DFT results

CdInPSe [R3m], electrons by HSE06 with spin–orbit coupling => largest ratio of power factor to scattering time at 300 K 1.2 ×10¹⁰ W/(m K² s), largest ratio of power factor to scattering time at 600 K 3.3 ×10¹⁰ W/(m K² s), largest ratio of power factor to scattering time at 900 K 5.9 ×10¹⁰ W/(m K² s)
Sc<sub>5</sub>HfN<sub>6</sub> [C2/m, No. 12] by DFT-r2SCAN => theoretical band gap 0.00 eV
YAgIn<sub>5</sub> [P4/mmm, No. 123] by DFT-r2SCAN => phonon contribution to the basal-plane electrical resistivity at 300 K 18.02 μΩ·cm, 300 K lattice-scattering resistivity along c 26.91 μΩ·cm, total EPC strength λ 0.593, electron mean free path at 300 K 7.233 nm
K<sub>2</sub>NaInSb<sub>2</sub> [Cmce, No. 64] by DFT-HSE06 => theoretical smallest direct gap 1.20 eV